{"compound": "Co₂NiTe₆", "space_group": "P3̄1m", "method": "rVV10", "cell volume [Å³]": 215.8, "number of atoms in the cell": 9, "volume per atom [Å³]": 23.98}
{"compound": "LiHfRhSn", "space_group": "F4̄3m", "method": "DFT-HSE06", "cell volume [Å³]": 259.6, "number of formula units Z": 4, "volume per atom [Å³]": 16.22}
{"compound": "LaYO₃", "space_group": "P3m1", "method": "DFT-PBEsol", "cell volume (Z = 1) [Å³]": 73.12}
{"compound": "Cs₂MoBr₅", "space_group": "P4/mmm", "method": "DFT-HSE06", "remark": "not the ground state", "cell volume (Z = 1) [Å³]": 328.4, "volume per atom [Å³]": 41.05}
{"compound": "Sm2O3", "space_group": "C2/m", "method": "revPBE+D3", "cell volume [Å³]": 449.4, "number of formula units Z": 6}
{"compound": "MgCdBr4", "space_group": "C2/m", "method": "r²SCAN+rVV10", "cell volume (12 atoms) [Å³]": 332.3, "volume per atom [Å³]": 27.69}
{"compound": "Ti₅Si₃", "space_group": "I4/mcm", "method": "DFT-r2SCAN", "cell volume (32 atoms) [Å³]": 484.8}
{"compound": "PbSiO₄", "space_group": "Cmmm", "method": "SCAN", "cell volume (Z = 2) [Å³]": 128.3, "volume per atom [Å³]": 10.69}
{"compound": "monoclinic ZrO₂", "method": "DFT-PBEsol", "cell volume [Å³]": 139.8, "number of formula units Z": 4}
{"compound": "phenacite-type Li₂MoO₄", "method": "DFT (LDA)", "cell volume (hexagonal axes) [Å³]": 1595, "number of atoms in the cell": 126}
{"compound": "LaFeGe₃", "space_group": "I4mm", "method": "SevenNet-0 (machine-learned potential)", "cell volume [Å³]": 191.3, "number of formula units Z": 2, "volume per atom [Å³]": 19.13}
{"compound": "HfMoSi₂C₄", "space_group": "P3m1", "method": "DFT-r2SCAN", "cell volume [Å³]": 98.91, "number of atoms in the cell": 8}
{"compound": "In₄AsSb₃", "space_group": "P4̄3m", "method": "PBE+D3(BJ)", "cell volume [Å³]": 266.9, "number of formula units Z": 1}
{"compound": "KCuFe₂S₄", "space_group": "P2", "method": "DFT-r2SCAN", "cell volume [Å³]": 190.7, "number of atoms in the cell": 8}
{"compound": "La4Ag3Ga2", "space_group": "P-3m1", "method": "DFT-r2SCAN", "cell volume (Z = 1) [Å³]": 234.2, "volume per atom [Å³]": 26.02}
{"compound": "HgBr", "space_group": "R-3m", "method": "optB86b-vdW", "cell volume (hexagonal axes, 12 atoms) [Å³]": 449.2}
{"compound": "orthorhombic CaCl₂", "space_group": "Pnnm", "method": "MACE-MPA-0+D3(BJ) (machine-learned potential)", "cell volume [Å³]": 164.1, "number of formula units Z": 2}
{"compound": "antiperovskite Sr3SnO", "space_group": "Pm-3m", "method": "DFT-r2SCAN", "cell volume [Å³]": 136.3, "number of atoms in the cell": 5, "volume per atom [Å³]": 27.26}
{"compound": "Mo₂NiGa", "space_group": "F4̄3m", "method": "r²SCAN+rVV10", "cell volume [Å³]": 224.7, "number of formula units Z": 4}
{"compound": "Fe₄Si", "space_group": "I4/m", "method": "DFT-r2SCAN", "cell volume [Å³]": 116.1, "number of atoms in the cell": 10, "volume per atom [Å³]": 11.61}
{"compound": "LaTlSeTe", "space_group": "R3m", "method": "DFT-PBEsol", "cell volume (hexagonal axes, Z = 3) [Å³]": 400.4, "volume per atom [Å³]": 33.36}
{"compound": "Ti₂SnO₆", "space_group": "P3̄1m", "method": "r²SCAN+rVV10", "cell volume [Å³]": 96.12, "number of atoms in the cell": 9}
{"compound": "CaP", "space_group": "P6̄2m", "method": "PET-OMat-S (machine-learned potential)", "cell volume (Z = 6) [Å³]": 291.1}
{"compound": "face-centered cubic Li", "method": "DFT-PBE", "cell volume [Å³]": 80.73, "number of atoms in the cell": 4}
{"compound": "HfSc₂Mn₃Ge₃", "space_group": "Amm2", "method": "DFT-r2SCAN", "cell volume [Å³]": 309.4, "number of formula units Z": 2}
{"compound": "Fe2Co2Al", "space_group": "R-3m", "method": "EAM (force field)", "cell volume (hexagonal axes, 15 atoms) [Å³]": 181.1, "volume per atom [Å³]": 12.07}
{"compound": "GdTiTaO6", "space_group": "P312", "method": "DFT-r2SCAN", "cell volume [Å³]": 114.4, "number of formula units Z": 1}
{"compound": "cubic Li₂S", "method": "DFT-r2SCAN", "cell volume (12 atoms) [Å³]": 184.2}
{"compound": "SnPbHgO₂Cl₂", "space_group": "Cm", "method": "DFT-PBEsol", "cell volume (14 atoms) [Å³]": 296.9}
{"compound": "In₂Ga₂PAs₃", "space_group": "R3m", "method": "DFT-r2SCAN", "cell volume (hexagonal axes) [Å³]": 598.6, "number of atoms in the cell": 24}
{"compound": "B2 ScAg", "space_group": "Pm3̄m", "method": "optB88-vdW", "cell volume (2 atoms) [Å³]": 39.80}
{"compound": "Li₂PdCuH", "space_group": "P4/mmm", "method": "DFT-r2SCAN", "cell volume (Z = 1) [Å³]": 54.10, "volume per atom [Å³]": 10.82}